- rhombohedral ZnCd₄S₂Te₃ [R3m]: r²SCAN unit cell volume (hexagonal axes, 30 atoms) 892.6 Å³